Simulation summary

crystal; symmetry; theory; remark; total spin moment [μB/formula unit]
FeMo₃N₄; P2/m; GGA-PBE; another spin order may be lower; 2.68
Ag₂Br₈NaTc; P2/m; r2SCAN+rVV10; -; 0.00
A-type europium(III) oxide; -; GGA-PBE; -; 12.0
As₂Y₂Zr; P4/mbm; GGA-PBE; -; 0.00